Computed values

| compound | space group | functional | Δ_SC (no 4f moments) [meV] | relative variation of the superconducting energy gap with 4f local moments excluded [%] | London penetration depth in the absence of 4f moments [nm] | coherence length ξ neglecting 4f moments [nm] | phonon-enhanced Sommerfeld coefficient [mJ/(K² mol of formula units)] | spin-summed Fermi-level DOS [per eV per atom] |
|---|---|---|---|---|---|---|---|---|
| TbIr₃B₂ | P6/mmm | r2SCAN | 0.90 | 92 | 62 | 69 | 8.2 | 0.30 |